Calculated properties

Tl2LaF5 (space group P63/mmc); DFT (PBE); conventional cell volume: 338.9 Å³; number of formula units Z: 2